DFT results

crystal; symmetry; theory; result
rocksalt MgTe; -; HSE06; cell volume V (8 atoms) 209.0 Å³
monoclinic Bi₂TeSe₂; C2/m; rVV10; "cell volume V 641.6 Å³; number of formula units Z 4; volume per atom 32.08 Å³"
tetragonal LaYLiAl; P4mm; r²SCAN-L; cell volume V (Z = 1) 104.7 Å³
Ag4WO4; I4/mmm; PBE; "cell volume V 265.1 Å³; number of formula units Z 2"
tetragonal KRb₃In₄Pb₂Sn₂; I4mm; PBEsol; "cell volume V 839.8 Å³; number of atoms in the cell 24"
Mg3Zn4Si2; P-62m; OFR2; "cell volume V 147.0 Å³; number of atoms in the cell 9"
TlBiO2; I-4m2; r²SCAN+rVV10; "cell volume V 646.7 Å³; number of atoms in the cell 32"
cubic Ba₂AlBiO₆; Fm3̄m; PBEsol; cell volume V (Z = 4) 532.5 Å³
MoReS3Se; P3m1; PBE+D3(BJ); cell volume V (6 atoms) 105.1 Å³
orthorhombic Ca₃Sb; Cmcm; r2SCAN; cell volume V (160 atoms) 5558 Å³
BaGa(BO3)F2; P63/m; r2SCAN; "cell volume V 199.0 Å³; number of atoms in the cell 16"
Ba2Sb; I4/mmm; PW91; "cell volume V (12 atoms) 516.1 Å³; volume per atom 43.01 Å³"
tetragonal LiLuW₂O₈; I4̄; r2SCAN; "cell volume V 284.9 Å³; number of atoms in the cell 24"
monoclinic SrInBr₂Cl; P2₁/m; r²SCAN+rVV10; "cell volume V 330.2 Å³; number of atoms in the cell 10"
tetragonal Ge₂Sn; I4/mmm; rev-vdW-DF2; cell volume V (Z = 2) 130.9 Å³
orthorhombic Ga₃PAs₂; Imm2; PET-OMAD-S (machine-learned potential); "cell volume V 261.4 Å³; number of atoms in the cell 12; volume per atom 21.78 Å³"